{"formula": "orthorhombic Si2S", "sg": "Cmcm", "xc": "r2SCAN+D4", "sliding energy barrier [meV/Å^2]": 4.06, "sliding energy barrier (higher value if there are two interlayer gaps) [meV/Å^2]": 4.06}
{"formula": "rhombohedral arsenic(III) sulfide", "sg": "R-3m", "xc": "vdW-DF-cx", "sliding energy barrier [meV/Å^2]": 2.19, "sliding energy barrier (higher value if there are two interlayer gaps) [meV/Å^2]": 2.19}
{"formula": "trigonal chromium diselenide", "sg": "P-3m1", "xc": "r2SCAN+rVV10", "sliding energy barrier [meV/Å^2]": 5.63, "sliding energy barrier (higher value if there are two interlayer gaps) [meV/Å^2]": 5.63}
{"formula": "triclinic Ge8Se7S", "sg": "P-1", "xc": "r2SCAN+D4", "sliding energy barrier [meV/Å^2]": 5.64, "sliding energy barrier (higher value if there are two interlayer gaps) [meV/Å^2]": 6.50}
{"formula": "tetragonal Hf3Se2 (hafnium selenide)", "sg": "I4/mmm", "xc": "r2SCAN+rVV10", "sliding energy barrier [meV/Å^2]": 10.02, "sliding energy barrier (higher value if there are two interlayer gaps) [meV/Å^2]": 10.02}
{"formula": "hexagonal boron nitride", "sg": "P-62c", "xc": "r2SCAN+D4", "sliding energy barrier [meV/Å^2]": 0.03, "sliding energy barrier (higher value if there are two interlayer gaps) [meV/Å^2]": 0.03}
{"formula": "monoclinic Ta7S12 (tantalum sulfide)", "sg": "C2/m", "xc": "r2SCAN+rVV10", "sliding energy barrier [meV/Å^2]": 2.20, "sliding energy barrier (higher value if there are two interlayer gaps) [meV/Å^2]": 2.20}
{"formula": "tetragonal Nb3Te2 (niobium telluride)", "sg": "I4/mmm", "xc": "r2SCAN+D4", "sliding energy barrier [meV/Å^2]": 2.96, "sliding energy barrier (higher value if there are two interlayer gaps) [meV/Å^2]": 2.96}
{"formula": "monoclinic zirconium trisulfide", "sg": "P2_1/m", "xc": "r2SCAN+D4", "sliding energy barrier [meV/Å^2]": 2.62}
{"formula": "triclinic Sb3SeS3", "sg": "P-1", "xc": "r2SCAN+D4", "sliding energy barrier [meV/Å^2]": 8.11, "sliding energy barrier (higher value if there are two interlayer gaps) [meV/Å^2]": 8.11}
{"formula": "rhombohedral gallium(III) sulfide", "sg": "R-3m", "xc": "rev-vdW-DF2", "sliding energy barrier [meV/Å^2]": 2.89, "sliding energy barrier (higher value if there are two interlayer gaps) [meV/Å^2]": 2.89}
{"formula": "rhombohedral ScIn2Se4 (scandium indium selenide)", "sg": "R-3m", "xc": "r²SCAN", "sliding energy barrier [meV/Å^2]": 1.11, "sliding energy barrier (higher value if there are two interlayer gaps) [meV/Å^2]": 1.11}
{"formula": "Sn2Te5", "sg": "C2/m", "xc": "r2SCAN+rVV10", "sliding energy barrier [meV/Å^2]": 6.26}
{"formula": "orthorhombic germanium monosulfide", "sg": "Pnma", "xc": "rev-vdW-DF2", "sliding energy barrier [meV/Å^2]": 8.07, "sliding energy barrier (higher value if there are two interlayer gaps) [meV/Å^2]": 8.07}
{"formula": "serpentine Ni3Ge2O5(OH)4", "sg": "P31m", "xc": "r2SCAN+U+rVV10", "sliding energy barrier [meV/Å^2]": 4.65, "sliding energy barrier (higher value if there are two interlayer gaps) [meV/Å^2]": 4.65}
{"formula": "CuCrP2S6", "sg": "C2", "xc": "r2SCAN+rVV10", "sliding energy barrier [meV/Å^2]": 1.30, "sliding energy barrier (higher value if there are two interlayer gaps) [meV/Å^2]": 1.30}
{"formula": "rhombohedral Sb2TeSe2", "sg": "R-3m", "xc": "optB86b-vdW", "sliding energy barrier [meV/Å^2]": 4.61}